Computed values

Calculations on rhombohedral SnSe2 (R-3m) with r2SCAN+rVV10 yield a conventional cell volume (hexagonal axes, 18 atoms) of 478.1 Å³.
With r2SCAN, we obtain for Na4NbO5 (P-1) a unit cell volume (Z = 2) of 249.4 Å³.
With r2SCAN, we obtain for monoclinic La3Rh2Pt (P2_1/m) a conventional cell volume (Z = 2) of 301.8 Å³ and a volume per atom of 25.15 Å³.
Calculations on tetragonal TiNbCN (P4/mmm) with LDA yield a volume of the unit cell (Z = 1) of 40.16 Å³.
Calculations on rhombohedral LaAgO2 (R-3m) with PBEsol yield a unit cell volume (hexagonal axes, 12 atoms) of 227.8 Å³.
With PET-OMat-S (machine-learned potential), we obtain for rhombohedral WB2 (R-3m) a cell volume (hexagonal axes) of 86.08 Å³ and a number of formula units Z of 3.
Calculations on tetragonal OsIrZnAl2 (I4mm) with r2SCAN yield a volume of the unit cell of 135.4 Å³ and a number of formula units Z of 2.
With r2SCAN, we obtain for Li3ScNi2 (P3) a volume of the conventional unit cell of 467.1 Å³ and a number of atoms in the cell of 30.
With MACE-MPA-0 (machine-learned potential), we obtain for monoclinic SmHO2 (P2_1/m) a cell volume (Z = 2) of 98.26 Å³ and a volume per atom of 12.28 Å³.
Calculations on monoclinic Ca2AuAsO6 (C2/m) with HSE06 yield a conventional cell volume (20 atoms) of 243.9 Å³.
With PET-OMAD-S (machine-learned potential), we obtain for cubic PdAl2 (Fm-3m) a volume of the unit cell (12 atoms) of 204.3 Å³.
With SCAN+rVV10, we obtain for 4H-GeC (P6_3mc) a unit-cell volume (8 atoms) of 95.04 Å³.
Calculations on cubic TiNbMoPt (F-43m) with r2SCAN yield a cell volume V (16 atoms) of 256.9 Å³.
With GFN1-xTB (tight binding), we obtain for Ge7C (P-43m) a unit-cell volume of 170.1 Å³ and a number of atoms in the cell of 8.
Calculations on ZrAuSn (Pnma) with PET-OMAD-S (machine-learned potential) yield a unit cell volume (Z = 4) of 241.1 Å³.
Calculations on tetragonal Sc3RuAg2 (P4/mmm) with rev-vdW-DF2 yield a volume of the conventional unit cell of 110.8 Å³, a number of formula units Z of 1 and a volume per atom of 18.46 Å³.
With PBEsol, we obtain for hexagonal CaZnPH (P6_3mc) a volume of the conventional unit cell (Z = 2) of 128.9 Å³ and a volume per atom of 16.12 Å³.
Calculations on trigonal CrTe2 (P3m1) with r2SCAN+rVV10 yield a unit cell volume (Z = 8) of 621.6 Å³.
With PET-OMAD-S (machine-learned potential), we obtain for tetragonal Cu4Sn (P4/nbm) a cell volume V of 144.5 Å³, a number of formula units Z of 2 and a volume per atom of 14.45 Å³.
With r2SCAN+U, we obtain for CsNiGaF6 (Imma) a volume of the conventional unit cell of 541.1 Å³ and a number of atoms in the cell of 36.
With SCAN+rVV10, we obtain for triclinic ZnIn2S2Se2 (P1) a volume of the conventional unit cell (7 atoms) of 175.8 Å³.
Calculations on Fr2PoI4Br2 (I4/mmm) with r2SCAN+rVV10 yield a unit cell volume of 781.4 Å³ and a number of atoms in the cell of 18.
With r2SCAN, we obtain for monoclinic Sc2Zr2SeS5 (Pm) a cell volume V (10 atoms) of 223.4 Å³.
Calculations on manganotapiolite (MnTa2O6) with r2SCAN+U yield a volume of the unit cell of 212.9 Å³ and a number of atoms in the cell of 18.